[r2SCAN] Rh5Al6 (space group Immm, No. 71): shear modulus = 98.8 GPa, tensile modulus = 252 GPa, Poisson's ratio σ = 0.27, ρ_calc = 7.25 g/cm^3, inverse volume compressibility = 185 GPa, AU = 0.09
[r2SCAN] α-Zn3(PO4)2 (space group C2/c): shear modulus = 22.6 GPa, tensile modulus = 56.6 GPa, Poisson's ratio σ = 0.25, ρ_calc = 3.83 g/cm^3, inverse volume compressibility = 30.1 GPa, AU = 2.1 [measured: density = 3.83 g/cm³ (monoclinic)]
[r2SCAN] Sc4Co2Au (space group R-3m): shear modulus = 40.3 GPa, tensile modulus = 104 GPa, Poisson's ratio σ = 0.29, ρ_calc = 6.42 g/cm^3, inverse volume compressibility = 82.9 GPa, AU = 0.77
[r2SCAN] IrP3O9 (space group Cc): shear modulus = 40.3 GPa, tensile modulus = 102 GPa, Poisson's ratio σ = 0.27, ρ_calc = 4.44 g/cm^3, inverse volume compressibility = 69.5 GPa, AU = 1.1
[r2SCAN] Ag2MgGeS4 (space group I-4, No. 82): shear modulus = 16.3 GPa, tensile modulus = 44.9 GPa, Poisson's ratio σ = 0.38, ρ_calc = 4.09 g/cm^3, inverse volume compressibility = 60.5 GPa, AU = 0.75
[r2SCAN] LaCrC2 (space group P6_3/mmc, No. 194): shear modulus = 85 GPa, tensile modulus = 206 GPa
[r2SCAN] MgNb6O16 (space group P1, No. 1): shear modulus = 71 GPa, tensile modulus = 187 GPa
[r2SCAN] CuCoTe4 (space group C2/m, No. 12): shear modulus = 28.0 GPa, tensile modulus = 70.8 GPa, Poisson's ratio σ = 0.26, ρ_calc = 7.41 g/cm^3, inverse volume compressibility = 49.4 GPa, AU = 0.46
[r2SCAN] Sc4FeCu (space group P4/mmm, No. 123): shear modulus = 29.1 GPa, tensile modulus = 76.5 GPa, Poisson's ratio σ = 0.31, ρ_calc = 4.17 g/cm^3, inverse volume compressibility = 68.4 GPa, AU = 0.59
[r2SCAN+U] InVO(PO4) (space group P-1): shear modulus = 66.3 GPa, tensile modulus = 167 GPa, Poisson's ratio σ = 0.26, ρ_calc = 4.93 g/cm^3, inverse volume compressibility = 110 GPa, AU = 0.59
[r2SCAN] SrAu4Sn6 (space group I-42m): shear modulus = 17.4 GPa, tensile modulus = 47.9 GPa, Poisson's ratio σ = 0.38, ρ_calc = 9.21 g/cm^3, inverse volume compressibility = 66.9 GPa, AU = 0.59
[r2SCAN] BaLaNi2 (space group Amm2): shear modulus = 12.5 GPa, tensile modulus = 31.6 GPa, Poisson's ratio σ = 0.27, ρ_calc = 5.95 g/cm^3, inverse volume compressibility = 21.5 GPa, AU = 0.61
[r2SCAN] P2TeO7 (space group P-1): shear modulus = 25.4 GPa, tensile modulus = 59.2 GPa, Poisson's ratio σ = 0.17, ρ_calc = 3.69 g/cm^3, inverse volume compressibility = 21.7 GPa, AU = 2.4
[r2SCAN] Hf2Co3Sn2 (space group R3m, No. 160): shear modulus = 80.1 GPa, tensile modulus = 203 GPa, Poisson's ratio σ = 0.27, ρ_calc = 11.1 g/cm^3, inverse volume compressibility = 147 GPa, AU = 0.03
[r2SCAN] CaPdIn2 (space group Cmcm, No. 63): shear modulus = 29.5 GPa, tensile modulus = 77.2 GPa, Poisson's ratio σ = 0.31, ρ_calc = 6.87 g/cm^3, inverse volume compressibility = 66.0 GPa, AU = 0.60
[r2SCAN] LaSnOS2 (space group P4/nmm, No. 129): shear modulus = 29.5 GPa, tensile modulus = 76.1 GPa, Poisson's ratio σ = 0.29, ρ_calc = 5.20 g/cm^3, inverse volume compressibility = 57.2 GPa, AU = 1.1